Simulation summary

Sc2Au2CdCu (I4/mmm) / BEEF-vdW / lowest zone-centre optic mode frequency (negative when imaginary): 38.73 cm⁻¹